Simulation summary

1. CaYGa [Pnma]: DFT-r2SCAN quasi-static Q_LSPR (−ε1/ε2) at 633 nm 0.06, αs (opaque sample) 45 %, VLT (10 nm film) 25 %, width of the hyperbolic frequency range 0.00 eV, average interband dielectric loss factor ε″ over the 800–2500 nm band 26
2. In2 La3 Mg3 Tl1 [P6̄2m]: DFT-r2SCAN quasi-static Q_LSPR (−ε1/ε2) at 633 nm 0.20, αs (opaque sample) 40 %, VLT (10 nm film) 20 %, width of the hyperbolic frequency range 0.00 eV, average interband dielectric loss factor ε″ over the 800–2500 nm band 36